Calculated properties

Crystal, Symmetry, Method, Result
BaSrZnWO₆, F-43m, WC, unit cell volume (Z = 4) 514.8 Å³; volume per atom 12.87 Å³
Sc₂HfAu₆, I4/mmm, DFT (PBEsol), conventional cell volume 321.7 Å³; number of formula units Z 2; volume per atom 17.87 Å³
RbCoTiF₇, Cmcm, PBE+U, unit cell volume (Z = 4) 556.0 Å³
Ga₂PBi, P-4m2, DFT (PBEsol), volume of the conventional unit cell 101.5 Å³; number of formula units Z 1
ordered CdS₀.₈Se₀.₂, I-4m2, DFT (PBEsol), unit cell volume 509.3 Å³; number of atoms in the cell 20
SrCu₂O₂, I4₁/amd, DFT-LDA, volume of the conventional unit cell (Z = 4) 276.0 Å³
NiBi, Cmcm, r2SCAN meta-GGA, volume of the conventional unit cell (Z = 4) 149.5 Å³
WZrS4, P2221, DFT (PBE), cell volume V 330.5 Å³; number of atoms in the cell 12
CaN₂Cl₂, C2/m, vdW-DF3-opt2, volume of the conventional unit cell (Z = 2) 251.6 Å³
YSc₂Al₆, P6/mmm, DFT (PBEsol), volume of the conventional unit cell 169.8 Å³; number of formula units Z 1
ScAl₃, R-3m, DFT (PBEsol), volume of the conventional unit cell (hexagonal axes) 202.7 Å³; number of formula units Z 3; volume per atom 16.89 Å³
RuGaGe, F-43m, HSE06 hybrid DFT, volume of the unit cell (Z = 4) 198.4 Å³
Mg₂Zn₂Se₃Te, Cm, HSE06 hybrid DFT, volume of the unit cell 420.6 Å³; number of atoms in the cell 16
TiTa₅Ge₃, R3, HSE06 hybrid DFT, volume of the conventional unit cell (hexagonal axes) 482.5 Å³; number of formula units Z 3
Ni2MgSn, Fm-3m, SevenNet-0 (machine-learned potential), unit cell volume 233.1 Å³; number of atoms in the cell 16
Ca₂Li₃, P-3m1, r2SCAN meta-GGA, unit cell volume (5 atoms) 156.5 Å³